DFT results

LaPO₄ in No. 180 | r2SCAN meta-GGA | largest electro-optic tensor element rij 0.09 pm/V | maximum electro-optic figure of merit n³r 0.43 pm/V | largest electro-optic n³r normalised to the permittivity along the field 0.05 pm/V
Zr₂RuPtSb₂ in No. 122 | r2SCAN meta-GGA | largest electro-optic tensor element rij 0.43 pm/V | maximum electro-optic figure of merit n³r 27.9 pm/V | largest electro-optic n³r normalised to the permittivity along the field 1.17 pm/V
Sr3SnS4 in Pmm2 | r2SCAN and r2SCAN+rVV10 | largest electro-optic tensor element rij 75.5 pm/V | maximum electro-optic figure of merit n³r 1469 pm/V | largest electro-optic n³r normalised to the permittivity along the field 48.6 pm/V
CuScAs₂O₇ in No. 5 | r2SCAN meta-GGA | largest electro-optic tensor element rij 11.8 pm/V | maximum electro-optic figure of merit n³r 110 pm/V | largest electro-optic n³r normalised to the permittivity along the field 9.26 pm/V